## K2Be5H12 (P1)
HSE06 results
computed direct gap E_g^dir: 6.24 eV

## YBrCl4 (P21)
r2SCAN+rVV10 results
computed direct gap E_g^dir: 2.00 eV

## Cs2TlBiF6 (Fm-3m)
HSE06 results
computed direct gap E_g^dir: 3.91 eV

## LiSiBO4 (I-4)
r²SCAN results
computed direct gap E_g^dir: 7.88 eV